Simulation summary

Task: estimate the HSE06 result for Ba1 Bi1 Li1 in P63/mmc (at the lattice parameters of LiBaSb).
Answer: theoretical energy band gap 1.11 eV

Task: estimate the r2SCAN result for Nb8 Re1 in I4/mmm.
Answer: total magnetic moment per atom 0.00 Bohr magnetons per atom

Task: estimate the r2SCAN result for Al1 Cr1 V2 in P4/mmm.
Answer: shear modulus 90.2 GPa, modulus of elasticity in tension 216 GPa, Poisson ratio 0.20, mass density 5.43 g/cc, bulk modulus under hydrostatic loading 120 GPa and universal anisotropy index A^U 0.22

Q: What does r2SCAN give for Fr1 H4 Li1 N2 in P6222?
A: The minimum nitrogen–hydrogen bond distance d_min is 1.02 angstrom, the minimum lithium–nitrogen bond distance d_min is 2.11 angstrom and the minimum francium–nitrogen bond distance d_min is 3.45 angstrom.

Q: What does r2SCAN give for Al5 Pd3 Sr2 in Ibam?
A: The ⟨V_Bader⟩(Sr) is 18.4 Å³, the ⟨V_Bader⟩(Pd) is 30.7 Å³ and the ⟨V_Bader⟩(Al) is 14.7 Å³.

Q: What does derived from AMSET without the carriers' screening of phonons (r2SCAN's bands fitted to HSE06's, with spin-orbit coupling), and from the phonons' Boltzmann equation (r2SCAN+rVV10) give for As1 Na1 Sr1 in P-62m?
A: The peak p-type ZT at 900 K with the lattice thermal conductivity scaled from 300 K is 0.318.

Task: estimate the r2SCAN+rVV10 result for Br4 I2 K2 Zr1 in C2/m.
Answer: ⟨q_Bader⟩(K) 0.87 e, ⟨q_Bader⟩(Zr) 2.21 e, ⟨q_Bader⟩(I) -0.62 e and ⟨q_Bader⟩(Br) -0.68 e

Task: estimate the r2SCAN result for Pt1 Si2 in Pnnm.
Answer: λ 0.42, proportion of the total e-ph coupling strength λ carried by the three lowest-lying branches 38 %, critical temperature for superconductivity 0.41 K, anisotropic superconducting transition temperature 0.59 K, superconducting transition temperature from the McMillan formula 0.51 K and Tc (Allen-Dynes) 0.52 K

Task: estimate the r2SCAN result for Au5 Cu4 Ni1 in P4/mmm.
Answer: DOS at EF 0.35 per eV per atom

Q: What does r2SCAN give for As1 Pd2 Sn1 in P21/c?
A: The total DOS at the Fermi energy calculated with SOC is 0.40 per eV per atom.

Q: What does r2SCAN + spin-orbit coupling give for electrons in BaCuScTeSe2 in Cmcm (remark: The undoped crystal's own electrons and holes change the coefficient by 10 μV/K or more up to 10¹⁸ per cm³ at 600 K and up to 10¹⁹ at 900 K, and the second set's often at heavier doping and lower temperature too. Those values, of which some even have their sign reversed, hang on the gap, and on giving electrons and holes the same relaxation time. r2SCAN usually makes a gap too narrow. HSE06 gives these bands a gap of 0.93 eV)?
A: The largest ratio of power factor to scattering time at room temperature is 4.9 ×10¹⁰ W/(m K² s), the largest ratio of power factor to scattering time at 600 K is 13 ×10¹⁰ W/(m K² s) and the largest ratio of power factor to scattering time at 900 K is 24 ×10¹⁰ W/(m K² s).

Q: What does r2SCAN give for Cl5 Dy3 S2 in Pnma (T/K = 300)?
A: The κ_lat is 0.97 W/m·K, the phonon thermal conductivity of the isotopically pure crystal is 0.98 W/m·K, the lattice thermal conductivity at a grain size of 100 nm is 0.84 W/m·K, the lattice thermal diffusivity is 0.58 mm²/s, the constant-volume heat capacity is 1.67 MJ/(m³ K) and the anharmonic phonon line width in % of frequency (heat-capacity-weighted average) is 3.7.

Q: What does HSE06 give for interstitial Cl in amorphous Si2N2O (remark: this method missed its lab check in oxides; a learned potential made the glass)?
A: The standard deviation of the site distribution of vertical levels for the +1 to 0 transition, referenced to the valence band top is 0.61 eV and the standard deviation of the site distribution of vertical levels for the 0 to -1 transition, referenced to the valence band top is 0.64 eV.

Q: What does r2SCAN give for a dilute Cu solute in δ-TiN (remark: it replaces Ti)?
A: The solution energy referenced to the solute chemical potential at saturation is 1.72 eV and the solute relaxation volume is 0.4 Å³ per solute atom.

Q: What does r2SCAN give for the (001) surface of Ti4MnC5 in I4/m?
A: The E_vac − EF is 4.56 eV.

Q: What does HSE06 give for K2 O7 Tl4 in P-31m?
A: The theoretical smallest direct gap is 1.22 eV, the theoretical fundamental gap including spin–orbit effects is 1.13 eV and the theoretical lowest direct bandgap including spin-orbit interaction is 1.18 eV.